{"compound": "Sn2Ge3", "space_group": "R-3m, no. 166", "method": "DFT (PBEsol)", "remark": "doubtful", "κL along the c axis at 300 K [W/(m K)]": 4.159}
{"compound": "Y3Ni4P4", "space_group": "Immm, no. 71", "system": "(0 1 7) face", "method": "RPBE", "remark": "on (017), next to Ni and Y", "E_ads(dissociated NH3, adjacent fragments, RPBE) [eV]": -1.61}
{"compound": "MgCd3Te4", "space_group": "I-42m", "system": "+0.75% biaxial strain in the (110) plane", "method": "PET-OMat-S (machine-learned potential)", "elastic strain energy [meV atom⁻¹]": 0.784, "average of the two in-plane principal stresses (tension taken as positive) [GPa]": 0.449}
{"compound": "Cr3CoAs4", "space_group": "P2/m, no. 10", "method": "DFT (r2SCAN)", "Co-site Vzz [×10²¹ V/m²]": 0.97, "ηQ(Co)": 0.88, "size of the Co NMR quadrupolar coupling CQ [MHz]": 9.81, "highest nuclear quadrupole resonance frequency of cobalt [MHz]": 1.93}
{"compound": "In13P11S3", "space_group": "Cc, no. 9", "method": "a photovoltaic cell's simulation (drift-diffusion, with HSE06's gap and AMSET on r²SCAN's bands)", "PV cell efficiency (lamp illumination) [%]": 21.5, "fill factor under lamp illumination [%]": 74, "Isc per watt of incident lamp light [mA/W]": 443, "open-circuit photovoltage under lamp light [V]": 0.65}
{"compound": "Pm3MgAlS7", "space_group": "P63", "method": "hybrid DFT (HSE06)", "remark": "4f levels left out", "calculated smallest direct band-gap energy Eg,dir [eV]": 3.74}
{"compound": "In4Se3S", "space_group": "P63mc, no. 186", "method": "DFT (r2SCAN)", "powder SHG coefficient [pm/V]": 4.74, "maximum SHG coefficient d for parallel pump and harmonic polarizations [pm/V]": 5.60, "Miller's delta [pm/V]": 0.023}
{"compound": "La3CoIn3Sn2", "space_group": "P-62m, no. 189", "method": "DFT (r2SCAN)", "E_f [eV/atom]": -0.65}
{"compound": "V3O3(PO4)", "space_group": "R3m", "method": "r²SCAN+U shifted to the HSE06 gap", "direct absorption edge (α = 1 μm⁻¹) [eV]": 2.98, "calculated absorption onset relative to the band gap [eV]": 0.18, "direct absorption edge (α = 10 μm⁻¹) [eV]": 3.20, "α_direct at λ = 589 nm [per μm]": 0.00, "ideal PCE at 0.5 μm absorber thickness (direct transitions only) [%]": 4.5}
{"compound": "Zr4N5", "space_group": "I4/m, no. 87", "system": "(1 3 0) face", "method": "DFT (r2SCAN)", "surface energy [J m-2]": 1.21}
{"compound": "Co2HfSi2", "space_group": "I4/mmm, no. 139", "system": "In atom occupying a Hf lattice site, sublattice concentration 1/5", "method": "r²SCAN+SOC", "electronic DOS in a window of about ±0.4 eV centered on the Fermi energy [states/eV per atom]": 0.494}
{"compound": "CaYRh2In4", "space_group": "Amm2, no. 38", "method": "DFT (r2SCAN)", "plasma frequency ωp [eV]": 4.17, "Fermi-surface rms average of vF [×10⁵ m/s]": 5.54, "ρλ [×10⁻¹⁶ Ω m²]": 16.4, "ħω_p,min [eV]": 3.83, "largest principal value of ωp [eV]": 4.41, "product of resistivity and electron mean free path along the most favourable axis [×10⁻¹⁶ Ω m²]": 14.2}
{"compound": "IrZn8Ga2", "space_group": "C2/m, no. 12", "method": "DFT (r2SCAN)", "nearest-neighbour spacing d(Zn–Zn) [Å]": 2.49, "first-neighbor distance r(Zn–Ga) [Å]": 2.55, "first-neighbor distance r(Ir–Zn) [Å]": 2.57}
{"compound": "C4H5O3F3", "space_group": "P-1", "method": "hybrid DFT (HSE06)", "calculated band-gap energy [eV]": 6.80}
{"compound": "Al8P7As", "space_group": "Fmm2, no. 42", "method": "MACE-MPA-0+D3(BJ) (machine-learned potential)", "E_f [eV/atom]": -0.57}
{"compound": "CH5ClNO3PZn", "space_group": "P21/c, no. 14", "method": "r²SCAN+rVV10", "ω_max [cm-1]": 3395, "highest LO phonon frequency at Γ [cm-1]": 3395, "phonon band center [cm-1]": 972, "Debye temperature from the mean phonon frequency [K]": 1864, "max. phononic bandgap width [cm-1]": 1392, "vibrational zero-point energy [meV atom⁻¹]": 180.7}
{"compound": "Rb2BaCd2O4", "space_group": "C2/m", "method": "DFT (PBEsol)", "remark": "without LO-TO splitting", "highest-frequency Γ mode without LO–TO splitting [cm-1]": 484}
{"compound": "CuAg6Pd5Sn4", "space_group": "Fmm2, no. 42", "method": "BLYP", "electronic DOS in a window of about ±0.4 eV centered on the Fermi energy [states/eV per atom]": 0.363}
{"compound": "Ag3TaS4", "space_group": "P-43m, no. 215", "system": "antisite Ag on the Ta sublattice", "method": "r²SCAN+rVV10 with HSE06 band edges", "remark": "further charges may be stable", "number of singly occupied orbitals in the +1 charge state": 3, "number of singly occupied orbitals in the 0 charge state": 2, "number of singly occupied orbitals in the -1 charge state": 3, "number of singly occupied orbitals in the -2 charge state": 2, "number of singly occupied orbitals in the -3 charge state": 1}
{"compound": "La3NiRh2P3", "space_group": "P63/mmc", "method": "DFT (r2SCAN)", "E_f [eV/atom]": -1.35}
{"compound": "Ba2LuO3F", "space_group": "P4/nmm, no. 129", "method": "DSH", "remark": "doubtful: the k-points may have missed a band edge, or a crossing of bands", "calculated band-gap energy [eV]": 6.62}
{"compound": "C13H13N3O3", "space_group": "P21, no. 4", "method": "r²SCAN+rVV10", "volume per atom [A^3/atom]": 9.0}
{"compound": "MgMn3STe3", "space_group": "C2, no. 5", "method": "DFT (r2SCAN)", "isotropic aggregate VS [km s⁻¹]": 1.838, "ΘD (elastic) [K]": 200.0}
{"compound": "Ni (001) on top of Pd2Si (11−21) (Fe2P type)", "method": "r²SCAN+rVV10", "remark": "this method failed its lab check", "interfacial cleavage energy [J m-2]": 4.00, "effective work of adhesion min(W_sep, 2γ_metal) [J m-2]": 4.00, "wetting angle θ [deg]": 68}